First-principles data

r²SCAN run on CaNi₃Se₄ (#187) finished: total spin moment = 0.00 μB/formula unit